DFT results

Calculations on silver sulphide (Cmcm) with HSEsol yield a net magnetic moment μ of 0.00 Bohr magnetons per atom.